Calculated properties

C15H14Cl2N2O2 in P-1
functional: r2SCAN+rVV10 shifted to the HSE06 gap
optical absorption edge at 1 μm⁻¹ (direct transitions only): 4.38 eV
calculated absorption onset energy minus bandgap: 0.17 eV
optical absorption edge at 10 μm⁻¹ (direct transitions only): 4.53 eV
direct-transition absorption coefficient α(589 nm): 0.00 per μm
ideal solar conversion efficiency of a 0.5 micron thick PV cell without phonon-assisted absorption: 0.0 %